First-principles data

Sc5Mg2Cu2Ag (space group P4/mbm) | r2SCAN meta-GGA | mean atoms-in-molecules (AIM) basin volume for Sc 14.3 Å^3 | mean atoms-in-molecules (AIM) basin volume for Mg 16.9 Å^3 | mean atoms-in-molecules (AIM) basin volume for Cu 34.2 Å^3 | mean atoms-in-molecules (AIM) basin volume for Ag 35.8 Å^3
Y3Mg3PtCuGa (space group P-6) | r2SCAN meta-GGA | mean atoms-in-molecules (AIM) basin volume for Y 17.4 Å^3 | mean atoms-in-molecules (AIM) basin volume for Mg 8.4 Å^3 | mean atoms-in-molecules (AIM) basin volume for Pt 39.8 Å^3 | mean atoms-in-molecules (AIM) basin volume for Cu 40.3 Å^3 | mean atoms-in-molecules (AIM) basin volume for Ga 38.3 Å^3
Sr$_{2}$MnPt$_{3}$Sn$_{4}$ (space group P-4m2) | r2SCAN meta-GGA | mean atoms-in-molecules (AIM) basin volume for Sr 19.4 Å^3 | mean atoms-in-molecules (AIM) basin volume for Mn 16.6 Å^3 | mean atoms-in-molecules (AIM) basin volume for Pt 28.3 Å^3 | mean atoms-in-molecules (AIM) basin volume for Sn 23.4 Å^3
Ta$_{2}$Nb$_{2}$Mo$_{3}$ (space group R-3m) | r2SCAN meta-GGA | mean atoms-in-molecules (AIM) basin volume for Ta 16.8 Å^3 | mean atoms-in-molecules (AIM) basin volume for Nb 15.6 Å^3 | mean atoms-in-molecules (AIM) basin volume for Mo 17.7 Å^3